FeAl7Si8O28 [P1, No. 1]; r2SCAN (remark: the magnetic order is undecided); net spin moment: 0.1 μB/atom
Hf2TiC2 [Pmmn, No. 59]; r2SCAN; net spin moment: 0.0 μB/atom
Ac3N2 [R-3m, No. 166]; r2SCAN; net spin moment: 0.0 μB/atom
Y2MnPdC [P4/mmm, No. 123]; r2SCAN; net spin moment: 0.0 μB/atom
Ba2O [P4/nmm, No. 129]; rev-vdW-DF2; net spin moment: 0.0 μB/atom
MnInO(AsO4) [Pnnm, No. 58]; r2SCAN+U+rVV10; net spin moment: 0.0 μB/atom
Cu33Ag7 [P1, No. 1]; r2SCAN; net spin moment: 0.0 μB/atom
Al5As2 [P-4m2]; r2SCAN; net spin moment: 0.0 μB/atom
WCo [P63/mmc, No. 194]; r2SCAN; net spin moment: 0.0 μB/atom
BeP2N4 [Fd-3m]; HSE06; net spin moment: 0.0 μB/atom
usovite-type Ba2CaCoV2F14; r2SCAN+U; net spin moment: 0.0 μB/atom
Fe5Pt3 [C2/m, No. 12]; MS-B86bl; net spin moment: 2.0 μB/atom
BaYO(BO3) [C2/m]; r2SCAN; net spin moment: 0.0 μB/atom
Na2Ag2NpSe4 [C2/m, No. 12]; r2SCAN; net spin moment: 0.0 μB/atom
ZnAl2SnO5 [Pca21, No. 29]; r2SCAN+rVV10; net spin moment: 0.0 μB/atom
Ti6Mn9Ga2Si [P-3m1]; r2SCAN (remark: the magnetic order is undecided); net spin moment: 0.1 μB/atom
6H-perovskite NaBa3Ru2O9; r2SCAN; net spin moment: 0.0 μB/atom
ordered K0.5Li0.5RuO4 [C2/m, No. 12]; r2SCAN; net spin moment: 0.2 μB/atom
NiRu3Rh2 [P-1, No. 2]; r2SCAN; net spin moment: 0.1 μB/atom
Rb2CrO4 [Pnma, No. 62]; r2SCAN; net spin moment: 0.0 μB/atom
CuFeO3 [R-3, No. 148]; r2SCAN+U; net spin moment: 0.6 μB/atom
Ta3MnB7 [Cmcm]; r2SCAN; net spin moment: 0.0 μB/atom
Pd2AuBr6 [C2/m, No. 12]; r2SCAN+rVV10; net spin moment: 0.0 μB/atom
Cd3In [Pm-3m]; r2SCAN+rVV10; net spin moment: 0.0 μB/atom
IrMn [P4/mmm, No. 123], shear strain of +1.2% between the [110] and [001] directions; WC; net spin moment: 0.0 μB/atom
Fr3CoBr5 [I4/mcm]; r2SCAN+U+rVV10; net spin moment: 0.3 μB/atom
NaZn2GaSe4 [I-42m, No. 121]; r2SCAN; net spin moment: 0.0 μB/atom
CoPt2 [I4/mmm, No. 139], fixed CoCu2 cell; PBEsol; net spin moment: 0.7 μB/atom
SnBiSbTe [R3m, No. 160]; r2SCAN+rVV10; net spin moment: 0.0 μB/atom
NiCo2Ir2ZnGa2 [P4mm]; HSE06; net spin moment: 0.5 μB/atom
Cr3Ge [Fm-3m, No. 225]; LDA+SOC; net spin moment: 0.0 μB/atom
Er2BiTe [R-3m, No. 166]; PBEsol+SOC; net spin moment: 1.2 μB/atom